Simulation summary

Crystal & Symmetry & Case & Theory & Remark & Result \\
\hline
TiNbWCu & Pmmm & - & GGA-PBEsol & without LO-TO splitting & highest zone-center phonon 267 cm⁻¹ \\
rhombohedral PdGeF$_{6}$ & R$\bar{3}$, No. 148 & at 600 K & r²SCAN & - & median free path (heat carriers) 18 nm; median speed (heat carriers) 3.1 km/s; median lifetime (heat carriers) 5.9 ps \\
triclinic C$_{12}$H$_{18}$N$_{2}$O$_{3}$S & P$\bar{1}$, No. 2 & - & r²SCAN + spin-orbit coupling & - & r2SCAN gap with the coupling 4.21 eV \\
tetragonal V$_{2}$MnNiIr$_{2}$Al$_{2}$ & P$\bar{4}$m2, No. 115 & - & r²SCAN & - & reflectance (450 nm) 49 %; reflectance (550 nm) 50 %; reflectance (633 nm) 50 %; reflectance (650 nm) 51 % \\
orthorhombic HfGe & Cmcm, No. 63 & - & r²SCAN & - & elastic constant (C11) 209 GPa; elastic constant (C12) 72.7 GPa; elastic constant (C13) 120 GPa; elastic constant (C22) 279 GPa; elastic constant (C23) 77.8 GPa; elastic constant (C33) 197 GPa \\
hexagonal La$_{2}$NiPdSb$_{2}$ & P$\bar{6}$m2, No. 187 & - & r²SCAN & - & field gradient Vzz (La) -1.64 ×10²¹ V/m²; field gradient's asymmetry (La) 0.00; quadrupole coupling size (La) 8.16 MHz; highest NQR line (La) 1.75 MHz; field gradient Vzz (Ni) 3.77 ×10²¹ V/m²; field gradient's asymmetry (Ni) 0.00 \\
cubic TiPdNi$_{4}$ & F$\bar{4}$3m, No. 216 & - & AM05 & - & density of states within about 0.4 eV of the Fermi level 1.160 states/eV per atom \\
LiMn2Fe2(PO4)4 & Pm & - & r²SCAN+U & - & field gradient Vzz (Li) 0.166 ×10²¹ V/m²; field gradient's asymmetry (Li) 0.32; quadrupole coupling size (Li) 0.161 MHz; highest NQR line (Li) 0.082 MHz \\